Task: estimate the DFT-PBEsol result for Ni2AuCuSn4 (space group P-3m1, no. 164).
Answer: volume of the conventional unit cell (Z = 1) 146.5 Å³

Task: estimate the SevenNet-0 (machine-learned potential) result for Pb2TiSnO6 (space group I4/m, no. 87).
Answer: volume of the conventional unit cell (20 atoms) 264.7 Å³

Task: estimate the WC result for Ca2LaLu (space group P4mm).
Answer: volume of the conventional unit cell 140.5 Å³ and number of formula units Z 1

Task: estimate the WC result for InAlO3 (space group P6_3/mmc, no. 194).
Answer: volume of the conventional unit cell (Z = 2) 109.4 Å³

Q: What does DFT-HSE06 give for W10O3N15 (space group Cm)?
A: The volume of the conventional unit cell (112 atoms) is 1146 Å³.

Task: estimate the DFT-PBE result for PdNiSi2 (space group Pmn2_1, no. 31).
Answer: volume of the conventional unit cell 109.7 Å³ and number of formula units Z 2

Q: What does DFT-r2SCAN give for WCd7Zn8Si16P32 (space group I-4, no. 82)?
A: The volume of the conventional unit cell (128 atoms) is 2556 Å³ and the volume per atom is 19.97 Å³.

Task: estimate the DFT-HSE06 result for Ni2Sn3 (space group P-3m1).
Answer: volume of the conventional unit cell (5 atoms) 93.32 Å³

Q: What does DFT-PBEsol give for TaNb2W3Al2 (space group C2, no. 5)?
A: The volume of the conventional unit cell is 257.0 Å³ and the number of atoms in the cell is 16.

Task: estimate the r²SCAN+rVV10 result for rhombohedral LaCuO3.
Answer: volume of the conventional unit cell (hexagonal axes, 30 atoms) 340.8 Å³ and volume per atom 11.36 Å³

Task: estimate the DFT-PBE result for Ta3HfMn2Sb2 (space group Pm, no. 6).
Answer: volume of the conventional unit cell (Z = 1) 141.0 Å³

Task: estimate the DFT-PBEsol result for Cs2CuAuCl2Br4 (space group I4/mmm).
Answer: volume of the conventional unit cell 602.7 Å³ and number of formula units Z 2